Simulation summary

Q: What does N12 give for AuCu$_3$In$_2$ (Amm2)?
A: The conventional cell volume is 190.5 Å³ and the number of formula units Z is 2.

Q: What does r2SCAN give for TaWCr$_2$P$_4$ (Amm2)?
A: The conventional cell volume is 219.2 Å³ and the number of atoms in the cell is 16.

Q: What does r2SCAN give for Cu$_2$ZrSeS$_2$ (Cm)?
A: The conventional cell volume (24 atoms) is 471.9 Å³.

Q: What does PBEsol give for AlInP$_2$ (P-4m2)?
A: The conventional cell volume is 90.80 Å³ and the number of formula units Z is 1.

Q: What does MACE-MPA-0 (machine-learned potential) give for LaYGa2O6 (Fm-3m)?
A: The conventional cell volume is 466.9 Å³ and the number of atoms in the cell is 40.

Task: estimate the PBEsol result for tetragonal AgGaS$_2$.
Answer: conventional cell volume 334.9 Å³ and number of formula units Z 4

Q: What does SevenNet-l3i5 (machine-learned potential) give for TiNbGe$_4$ (F222)?
A: The conventional cell volume is 391.6 Å³ and the number of formula units Z is 4.

Task: estimate the PBE result for MnGa$_2$Se$_4$ (I-42m) (remark: not the ground state).
Answer: conventional cell volume 357.8 Å³, number of atoms in the cell 14 and volume per atom 25.56 Å³

Q: What does r2SCAN give for Ni$_{15}$PtGe$_4$ (P4/mmm)?
A: The conventional cell volume (20 atoms) is 224.4 Å³ and the volume per atom is 11.22 Å³.

Task: estimate the PBE result for NbW$_2$ (I4/mmm).
Answer: conventional cell volume 99.93 Å³ and number of atoms in the cell 6

Q: What does PBEsol give for HfTiN$_2$ (C2/m)?
A: The conventional cell volume is 166.3 Å³, the number of formula units Z is 4 and the volume per atom is 10.40 Å³.

Q: What does r2SCAN give for InSnCl3 (P63mc)?
A: The conventional cell volume is 493.4 Å³ and the number of atoms in the cell is 10.